Ge2SbGaTe5 (space group P3m1) | LDA | volume of the conventional unit cell 245.6 Å³ | number of atoms in the cell 9
AsFeS (space group P2<sub>1</sub>/c) | r²SCAN | unit cell volume (12 atoms) 170.7 Å³ | volume per atom 14.22 Å³
In (space group I4/mmm) | AM05 | unit cell volume 51.18 Å³ | number of atoms in the cell 2
Cd<sub>2</sub>P<sub>2</sub>SeSr<sub>2</sub> (space group R-3m) | r²SCAN | unit cell volume (hexagonal axes) 544.1 Å³ | number of atoms in the cell 21 | volume per atom 25.91 Å³